DFT results

Q: What does DFT-r2SCAN give for a (001)-oriented surface of orthorhombic Ba2 Pt1 Zn3 (Fmmm, no. 69) (terminated by a half layer of Ba over 2 Zn)?
A: The isotropic part of the surface stress tensor (positive for tension) is 0.0 N/m.

Task: estimate the r²SCAN with HSE06 band edges result for a F-for-S substitution in monoclinic Cd1 Cu2 Ge1 S2 Se2 (C2, no. 5).
Answer: transition level ε(+/-) measured from the VBM 0.84 eV and transition level ε(+/-) measured down from the CBM 0.36 eV

Task: estimate the DFT-r2SCAN result for Pb2(CO3)F2 (Pbcn).
Answer: Pb phonon band center 75 cm⁻¹, C phonon band center 974 cm⁻¹, O phonon band center 458 cm⁻¹ and F phonon band center 210 cm⁻¹

Task: estimate the DFT-r2SCAN result for hexagonal Au1 C2 Ga1 Sc4 (P-6m2, no. 187).
Answer: average QTAIM charge of Sc 1.67 e, average QTAIM charge of Au -1.03 e, average QTAIM charge of Ga -1.22 e and average QTAIM charge of C -2.20 e

Task: estimate the DFT-r2SCAN result for trigonal Ag1 F6 Ga1 Zn1 (P-31c, no. 163).
Answer: C11 117 GPa, C12 72.8 GPa, C13 41.6 GPa, C33 49.6 GPa, C44 14.7 GPa and C15 6.6 GPa

Task: estimate the DFT-r2SCAN result for orthorhombic Cu1 Fe48 Sn15 (Fmm2, no. 42).
Answer: bulk modulus B_0 123 GPa

Q: What does DFT-r2SCAN give for tetragonal Cu2 Mg4 Y1 (P4_2/mnm, no. 136)?
A: The ΔE_f is -0.10 eV atom⁻¹.

Q: What does DFT-r2SCAN give for orthorhombic Al3 Ta3 Ti2 (Pmmm, no. 47)?
A: The interband imaginary permittivity ε″ at 0.5 eV is 75, the interband imaginary permittivity ε″ at 0.75 eV is 57, the interband imaginary permittivity ε″ at 1 eV is 47, the interband imaginary permittivity ε″ at 1.25 eV is 38, the interband imaginary permittivity ε″ at 1.5 eV is 31 and the interband imaginary permittivity ε″ at 2 eV is 20.

Q: What does DFT-r2SCAN give for monoclinic Au1 Mn1 Pd4 (C2/m, no. 12)?
A: The nearest-neighbour Pd–Pd distance is 2.77 angstrom, the Mn–Pd nearest-neighbor distance is 2.78 angstrom and the Pd–Au nearest-neighbor distance is 2.78 angstrom.

Q: What does r²SCAN+rVV10 with HSE06 band edges give for a Sn-for-Sb substitution in tetragonal Ba4 Sb4 Ti1 (P4_2/nmc, no. 137) (in the growth that favours it most)?
A: The defect formation enthalpy with the Fermi energy at midgap is 1.38 eV.

Task: estimate the DFT-r2SCAN result for hexagonal Co5 Hf1 (P6/mmm, no. 191).
Answer: highest magnetic moment on any atom 1.83 μB, μ_0M_s 1.15 T, absolute value of the spin polarization at E_F 61 % and FM stabilisation energy against the most favourable competing order 119 meV per magnetic atom

Q: What does DFT-r2SCAN give for tetragonal Ge4 La2 Pd3 Zn1 (P-4m2, no. 115) (remark: metallic, and in good metals electrons carry most of the heat)?
A: The Pugh ratio (K/G) is 2.68, the longitudinal sound velocity v_L is 4.48 km/s, the transverse sound velocity is 2.24 km/s, the mean sound velocity v_m is 2.51 km/s, the Debye temperature is 278 K and the κ_L,min is 0.69 W/m·K.